First-principles data

| compound | symmetry | functional | result |
|---|---|---|---|
| cubic K3SbSe3 | P213 | r²SCAN+rVV10 | bulk modulus 17 GPa |
| CuFeRhO4 | C2221 | r²SCAN+U | effective density of valence states at 300 K 2.3e+20 per cm³; distance to the next valence band of its spin 0.00 eV; distance to the valence top of the other spin 0.00 eV |
| trigonal CsNaPH | P3m1 | r²SCAN+rVV10 | mean on site force constant (Cs) 27 N/m; mean on site force constant (Na) 32 N/m; mean on site force constant (P) 135 N/m; mean on site force constant (H) 103 N/m |
| triclinic Mg2Ga5Al2 | P-1 | r²SCAN | wavelength (dip in reflectance) 520 nm; reflectance (dip in reflectance) 75 % |
| rhombohedral NaZrS2 | R-3m | r²SCAN | quadrupole coupling size (Zr) 9.45 MHz; highest NQR line (Zr) 2.84 MHz; field gradient Vzz (S) 0.14 ×10²¹ V/m²; field gradient's asymmetry (S) 0.00; quadrupole coupling size (S) 0.235 MHz; highest NQR line (S) 0.118 MHz |
| monoclinic Mo4Se7S | Cm | rVV10 | formation energy -0.5 eV per atom |
| junction between gallium antimonide and In0.5625Al0.4375As0.875Sb0.125, strained to GaSb (001) | - | HSE06+SOC | electron barrier from the first layer into the second -0.372 eV; hole barrier from the first layer into the second 0.555 eV; calculated first layer's gap 0.589 eV; calculated second layer's gap 0.772 eV |
| Pd14CuAs | Amm2 | r²SCAN | plasma frequency 3.12 eV; rms Fermi velocity 2.16 ×10⁵ m/s; resistivity times mean free path 12.5 ×10⁻¹⁶ Ω m²; lowest plasma frequency 2.68 eV; highest plasma frequency 3.34 eV; resistivity times mean free path along best axis 11.1 ×10⁻¹⁶ Ω m² |